With DFT (r2SCAN), we obtain for HfTiCSb (space group P6$_{3}$mc) a mean atomic volume of 16.1 A^3/atom. Calculations on the (011) surface of AsTeS3 (space group P21/c) (ending in S over Te) with r2SCAN+rVV10 yield a calculated energy gap at the surface of 0.00 eV. Calculations on BiGaV$_{2}$O$_{8}$ (space group P-3m1) with DFT (r2SCAN) (remark: has imaginary modes) yield an ε$_{∞}$ of 4.36, a refractive index of 2.09, an optical birefringence of 0.202, a below-gap reflectance of 0.124, a high-frequency polarizability α$_{∞}$ of 20.9 Å³ per formula unit and a highest polar LO phonon frequency of 990 cm-1. Calculations on C2F6S (space group P21/m) with G0W0+BSE yield an electron–hole binding energy of the lowest direct excitonic state of 3.818 eV, an optical gap (lowest bright exciton) of 5.504 eV and an index of refraction n at a wavelength of 589 nm accounting for electron-hole attraction of 1.445.